Calculated properties

Formula, Symmetry, Method, Result
Lu2 Pt1 Si2, C2/m, r2SCAN, unit cell volume (Z = 4) 374.2 Å³
ordered Zr0.75Ti0.25Te2, C2/m, rev-vdW-DF2, volume of the conventional unit cell 694.8 Å³; number of atoms in the cell 24
Ge5 S2 Te3, Cm, PET-OMat-S (machine-learned potential), unit cell volume 513.6 Å³; number of formula units Z 2
Ba2CaGa3Sn4, P-4m2, r2SCAN, unit cell volume 293.9 Å³; number of atoms in the cell 10
ordered In0.5Ga1.5O3, R32, SevenNet-l3i5 (machine-learned potential), "volume of the conventional unit cell (hexagonal axes, 60 atoms) 653.1 Å³; volume per atom 10.88 Å³"
As2 Cd3 Hg1 In2 S4, Pmn2_1, HSE06, volume of the unit cell 637.4 Å³; number of formula units Z 2
Ca1 Co2 K1 N2, P-4m2, r2SCAN, volume of the conventional unit cell 101.1 Å³; number of formula units Z 1
Al2 In1 Zr1, P4/mmm, vdW-DF2, unit-cell volume 81.32 Å³; number of atoms in the cell 4
Ga2InBP4, Pm, PBEsol, unit cell volume (8 atoms) 151.0 Å³
Br6 Cd2 In1 Na1, R3, r2SCAN+rVV10, "unit-cell volume (hexagonal axes, Z = 3) 900.9 Å³"
PbBrF, P4/nmm, vdW-DF2, cell volume V (Z = 2) 148.5 Å³
InVO4, I41/a, PBEsol, unit cell volume (Z = 4) 262.1 Å³
Ca1 Mo1 O5 Sr1, P2_12_12_1, r2SCAN+rVV10, unit-cell volume (Z = 4) 446.1 Å³
Al3 Ni3 Si1, R-3m, r2SCAN, cell volume (hexagonal axes) 267.1 Å³; number of formula units Z 3
BaZnOTe, P3m1, LDA, cell volume V (4 atoms) 96.14 Å³
Al2 As5 Ga4 Sb1, P3m1, PBEsol, volume of the unit cell 284.8 Å³; number of atoms in the cell 12